First-principles data

monoclinic calcium thiosilicate (Ca₂SiS₄) (P2₁) by r2SCAN shifted to the HSE06 gap -> RI (long-wavelength limit) 2.18, clamped-ion dielectric permittivity ε(∞) 4.74, 589 nm refractive index 2.25, Δn(λ → ∞) 0.031, birefringence value (Δn) at λ = 589 nm 0.035, Abbe no. 22
hexagonal ErHSe (P6̄m2) by hybrid DFT (HSE06) -> highest principal lattice thermal conductivity at 300 K from the Peierls–Boltzmann equation with the HSE06 hybrid functional 21.71 W m⁻¹ K⁻¹
P4/mmm NbIr(100) on P42/n Ag4SiO4(101) by r2SCAN+rVV10 with HSE06 band edges (remark: this method failed a lab check: a barrier's change between two metals on one substrate) -> n-type SBH 0.237 eV, p-type SBH 1.56 eV
monoclinic VS₂H (P2₁/m) by r2SCAN+rVV10 -> energy above hull (E_hull) 19 meV atom⁻¹, cohesive energy of the solid 4.19 eV per atom, ρ 2.88 g/cm3
HfSSe on MoS2 by r2SCAN+rVV10 -> E_bind 15.77 meV Å⁻², separation between the two sheets 3.421 Å, interface dipole (ID) 0.002 eV
Sr2PbV2O8 (R3m) by DFT (r2SCAN) -> electron occupation of the 2p subshell per oxygen atom 4.9, barycentre of the filled part of the O 2p band referenced to the valence band edge Ev -1.76 eV
trigonal CuAsS (P3̄m1) by hybrid DFT (HSE06) -> computed bandgap energy 0.00 eV
triclinic BaGe₂O₄ (P1̄) by DFT (r2SCAN) -> computed min. direct gap 3.84 eV
trigonal Bi₂FeSr₃O₉ (P3̄m1) by hybrid DFT (HSE06) -> magnetization M 0.31 μB per atom
hexagonal CuPdCa₂P₂ (P6̄m2) by PBEsol+SOC -> density of electronic states g(E) within roughly 0.2 eV on either side of the Fermi level 0.236 states/eV per atom
cubic SnSc₃N (Pm3̄m) by DFT (r2SCAN) -> cell volume per atom 17.6 Å³ per atom
Hg2GeS (R3m) by r2SCAN+rVV10 -> ab-plane effective electron mass 0.16 m_e, electron mass parallel to the c-axis 0.32 m_e
Ba2MgSi2O7 (P-421m) by DFT (r2SCAN) -> rms vibrational amplitude of barium in the c direction at 298 K 0.085 Å, 298 K rms displacement ⟨u_⊥c²⟩^(1/2) of barium atoms 0.085 Å, rms vibrational amplitude of magnesium in the c direction at 298 K 0.086 Å, 298 K rms displacement ⟨u_⊥c²⟩^(1/2) of magnesium atoms 0.075 Å, rms vibrational amplitude of silicon in the c direction at 298 K 0.070 Å, 298 K rms displacement ⟨u_⊥c²⟩^(1/2) of silicon atoms 0.072 Å
rock salt rubidium bromide (Fm3̄m), holes in the valence band by r2SCAN + SOC -> highest power factor normalised by the relaxation time at 300 K 14 ×10¹⁰ W/(m K² s), highest power factor normalised by the relaxation time at 600 K 30 ×10¹⁰ W/(m K² s), highest power factor normalised by the relaxation time at 900 K 32 ×10¹⁰ W/(m K² s)
β-AlCuAu₂ by DFT (r2SCAN) -> ΔHf -0.26 eV per atom
Ba2CaAu2 (P4/mbm) by DFT (r2SCAN) -> Vzz at the Ba nucleus -5.30 ×10²¹ V/m², ηQ(Ba) 0.36, Ba quadrupolar coupling magnitude 30.2 MHz, highest zero-field quadrupole resonance frequency of the Ba nuclei 15.5 MHz, Vzz at the Ca nucleus 1.10 ×10²¹ V/m², ηQ(Ca) 0.00
tetragonal Rb₂PoCl₆ (I4/m) by DFT (r2SCAN) (remark: doubtful) -> harmonic average of the effective mass of holes over crystal directions 2.360 m_e
hexagonal ordered LaNiSb₀.₅P₀.₅ (P6̄m2) by DFT (r2SCAN) -> cell volume per atom 21.6 Å³ per atom
tetragonal AgIr₅La₈ (I4̄) by r2SCAN, harmonic -> r2SCAN wavenumber of the lowest Γ-point optical phonon (negative when imaginary) 34 cm-1, highest Γ-point phonon frequency without LO-TO splitting (r2SCAN) 147 cm-1, lowest wavenumber of the cell-doubling phonons calculated with r2SCAN (negative if imaginary) 26 cm-1, largest-magnitude imaginary frequency in the r2SCAN phonon spectrum (shown as negative, 0 if none) 0 cm-1, highest phonon frequency calculated with r2SCAN 147 cm-1, mean phonon wavenumber at the r²SCAN level 81 cm-1
BaYCuSe3 (Cmcm) by r2SCAN+rVV10 -> electron effective mass mn* (density of states) 0.63 m_e, effective density of states in the conduction band at 300 K 1.3e+19 per cm³, energy distance from the lowest conduction band to the next 0.47 eV, hole mass 0.74 m_e, mh* (DOS) 0.81 m_e, Nv at 300 K 1.8e+19 per cm³
monoclinic ScAg₂O₄ (C2/c) by hybrid DFT (HSE06) -> computed bandgap energy 1.46 eV
Sr3H5Br (Cmcm) by DFT (r2SCAN) -> electron effective mass me* along the b direction 0.62 m_e, electron mass parallel to the c-axis 0.89 m_e, electron effective mass along [100] 0.93 m_e
RhIr2Sn4 (C2/m) by DFT (r2SCAN) -> ħω_p 4.13 eV, root-mean-square Fermi velocity 5.98 ×10⁵ m/s, bulk resistivity × electron mean free path 18.1 ×10⁻¹⁶ Ω m², lowest plasma frequency ωp 2.78 eV, max. plasma freq. 5.57 eV, resistivity scaling figure of merit ρλ for the best axis 10.5 ×10⁻¹⁶ Ω m²
orthorhombic magnesium bismuthate (Bi₂MgO₆) (Pbcn) by DFT (r2SCAN) -> ρ 7.96 g/cm3, signed distance to the hull of all other phases (positive above) 26 meV atom⁻¹, cohesive energy of the solid 3.97 eV per atom
cubic Cr₄InMgSe₈ (F4̄3m) by DFT (r2SCAN) (remark: metallic, and in good metals electrons carry most of the heat) -> B/G ratio 2.76, P-wave velocity VP 4.35 km/s, shear sound velocity 2.15 km/s, Debye velocity 2.42 km/s, Debye characteristic temperature 254 K, minimum lattice thermal conductivity 0.60 W m⁻¹ K⁻¹
Ru2CoNi2Al3 (R3m) by PBEsol+DMFT -> highest long-lived on-site d-electron moment in the paramagnetic (PM) phase 1.673 μ_B, maximum instantaneous local moment of a d shell 1.921 μ_B
tetragonal CuPdNb (I4mm) by DFT (r2SCAN) -> unscreened intraband plasma energy 5.95 eV, smallest principal Drude plasma energy ħω_p 5.18 eV, lowest-energy plasmon 12.19 eV, plasmonic figure of merit −ε′/ε″ at 633 nm 0.63, solar absorptivity of the opaque material 32 %, daylight transmittance of a 10 nm film 24 %
cubic NbC(100) on top of orthorhombic Ag₂GeO₃(001) by r2SCAN+rVV10 -> shortest interatomic distance across the interface 2.02 Å, dipole-induced potential shift at the interface -1.95 eV
orthorhombic Al₄Au₅ (Immm) by DFT (r2SCAN) -> reflectance at 450 nm 68 %, reflectance at 550 nm 70 %, reflectance at 633 nm 71 %, reflectance at 650 nm 71 %
α-alumina (R3̄c), substitutional manganese impurity at the aluminum site, growth conditions giving the lowest defect formation energy by r2SCAN with HSE06 band edges (remark: further charges may be stable) -> formation energy E_f of the defect with charge +1 for a Fermi level at the top of the valence band -2.64 eV, formation energy E_f of the defect with charge -1 for a Fermi level at the top of the valence band 4.92 eV
Ta2Fe3Ga (P63/mmc) by DFT (r2SCAN) -> modulus of rigidity 106 GPa, E 267 GPa, Poisson's ratio ν 0.26, ρ 12.1 g/cm3, bulk modulus under hydrostatic loading 188 GPa, universal anisotropy index (5G_V/GR + KV/KR − 6) 0.45
rhombohedral Ga₂Zn₃Se₆ (R3), absolute temperature 300 K by DFT (r2SCAN) -> lattice component of thermal conductivity (κl) 6.0 W m⁻¹ K⁻¹, κL (isotopically pure) 6.1 W m⁻¹ K⁻¹, κL at 100 nm grain size 2.7 W m⁻¹ K⁻¹, phonon thermal diffusivity Dph 3.7 mm²/s, volumetric specific heat at constant volume 1.64 MJ/(m³ K), heat-capacity-weighted relative anharmonic linewidth (% of phonon frequency) 1.3